Simulation summary

Calculations on Ti<sub>3</sub>InC<sub>2</sub> MAX phase with r²SCAN yield a modulus of elasticity in shear of 122 GPa and a Young's modulus E of 292 GPa.